Compound & Space group & Theory & Volume of the unit cell (3 atoms) [Å³] \\
\hline
hexagonal TbPtP & P-6m2 & DFT (r2SCAN) & 57.24 \\